Task: estimate the r2SCAN+rVV10 result for triclinic KNpH2Cl8 (P-1, No. 2).
Answer: H–Cl nearest-neighbor distance 1.30 angstrom, Np–Cl nearest-neighbor distance 2.50 angstrom and K–Cl nearest-neighbor distance 3.22 angstrom

Task: estimate the r2SCAN with HSE06 band edges result for As vacancy in Na3Cd2AsO6 (C2/m) (in the growth that favours it most).
Answer: formation energy at the VBM for charge state +1 3.66 eV, formation energy at the VBM for charge state 0 4.49 eV, formation energy at the VBM for charge state -1 5.96 eV, formation energy at the VBM for charge state -2 8.00 eV, formation energy at the VBM for charge state -3 10.06 eV and formation energy at the VBM for charge state -4 12.54 eV

Task: estimate the PBEsol result for hexagonal ZrCrGe (P-62m, No. 189).
Answer: B0 149 GPa

Q: What does HSE06+BSE give for 2H-WTe2 (at 1 GPa)?
A: The median ħω of optical transitions is 3.314 eV.

Q: What does r2SCAN+D3(BJ) give for TiSn2NbSe8 (P3m1) (-3% biaxial strain in the (0001) plane)?
A: The (0001) out-of-plane strain is 1.785 %.

Q: What does SOGGA give for monoclinic ordered SrCaMgSb1.5As0.5 (Cm, No. 8)?
A: The conduction-band effective mass is 0.26 m₀.

Task: estimate the r2SCAN with HSE06 band edges result for an O_i center in orthorhombic As2O5 (in equilibrium with the competing phases the host would decompose into) (remark: further charges may be stable).
Answer: ΔHf (EF = E_VBM + Eg/2) 3.30 eV

Q: What does TPSS give for MgBeSn2P2As2 (P1)?
A: The volume per atom is 23.9 Å3/atom.

Task: estimate the r2SCAN result for tetragonal NaIn4F12 (I4/mmm, No. 139).
Answer: In–F nearest-neighbor distance 2.10 angstrom and Na–F nearest-neighbor distance 2.48 angstrom

Task: estimate the BLYP result for trigonal SrLaPt2Zn2 (P-3m1, No. 164).
Answer: lowest optical-branch frequency at the BZ center (negative for an imaginary mode) 55.32 cm-1

Task: estimate the r2SCAN result for cubic VCrRuSi (F-43m, No. 216).
Answer: V atomic magnetic moment μ(V) -0.78 Bohr magnetons, Cr atomic magnetic moment μ(Cr) 1.55 Bohr magnetons and Ru atomic magnetic moment μ(Ru) 0.20 Bohr magnetons

Task: estimate the r2SCAN result for L12 AuAg3 (Pm-3m).
Answer: volume per atom 17.3 Å3/atom